DFT results

Q: What does r²SCAN give for ordered Sr$_{0.5}$Ca$_{0.5}$AuZn (space group P-3m1)?
A: The Sr 4d PDOS at E$_{F}$ (states/eV/Sr atom) is 0.68, the Ca 3d PDOS at E$_{F}$ (states/eV/Ca atom) is 0.52, the Au 5d PDOS at E$_{F}$ (states/eV/Au atom) is 0.046 and the Zn 3d PDOS at E$_{F}$ (states/eV/Zn atom) is 0.005.

Q: What does r²SCAN give for Mn3As2 (space group Cmc21)?
A: The C44 is 29.2 GPa, the C55 is 30.7 GPa and the C66 is 29.3 GPa.

Q: What does r²SCAN+rVV10 shifted to the HSE06 gap give for AlGaCaSe$_{4}$ (space group P4/nbm)?
A: The direct absorption edge (α = 1 μm⁻¹) is 3.53 eV, the theoretical onset energy in excess of the band gap E$_{g}$ is 0.24 eV, the direct absorption edge (α = 10 μm⁻¹) is 4.22 eV, the optical absorption coefficient for vertical transitions at a wavelength of 589 nm is 0.00 per μm and the maximum theoretical PV efficiency for a 0.5-micrometer-thick absorber (direct absorption only) is 1.0 %.

Q: What does r²SCAN give for monoclinic Na₂PuO₂Cl₄ (space group C2/m)?
A: The theoretical smallest direct gap is 1.56 eV and the theoretical band gap in the presence of spin-orbit coupling is 1.38 eV.

Q: What does r²SCAN+rVV10 give for BeHg$_{3}$Se$_{4}$ (space group I-42m)?
A: The mass density is 7.59 g/cm^3, the decomposition energy (negative if stable) is 38 meV atom⁻¹ and the cohesion energy is 2.50 eV per atom.

Task: estimate the r²SCAN result for VTaSb$_{4}$ (space group Cm).
Answer: Ta 5d PDOS at E$_{F}$ (states/eV/Ta atom) 0.26, V 3d PDOS at E$_{F}$ (states/eV/V atom) 0.41, Sb 5s PDOS at E$_{F}$ (states/eV/Sb atom) 0.007 and Sb 5p PDOS at E$_{F}$ (states/eV/Sb atom) 0.051

Q: What does r²SCAN+rVV10 give for InLiFr$_{2}$Sb$_{2}$ (space group Ibam)?
A: The magnitude of the Sb quadrupole coupling constant is 275 MHz and the highest NQR transition frequency for Sb is 82.5 MHz.

Task: estimate the r²SCAN's bands fitted to HSE06's (with spin-orbit coupling) result for AlMg$_{2}$AgSe$_{4}$ (space group I-42m).
Answer: band gap used in the calculation (HSE06 with spin-orbit coupling) 2.83 eV

Task: estimate the r²SCAN result for KCa$_{4}$B$_{3}$O$_{9}$ (space group Ama2).
Answer: energy above hull (E$_{hull}$) 0.0 meV atom⁻¹, cohesion energy 6.17 eV per atom and mass density 3.15 g/cm^3

Q: What does r²SCAN give for Pd$_{5}$Sc$_{6}$ (space group Cmmm)?
A: The reflectance trough wavelength is 450 nm and the dip reflectance is 23 %.

Task: estimate the r²SCAN result for AgAl6 (space group P-1).
Answer: 400–700 nm absorption cross section per volume of a sphere in water in the small-particle limit 4.8 μm²/μm³ and 700–1350 nm absorption cross section per volume of a sphere in water in the small-particle limit 1.3 μm²/μm³

Task: estimate the r²SCAN result for Y3IrAgAuIn3 (space group P-6).
Answer: g(E$_{F}$) 0.50 per eV per atom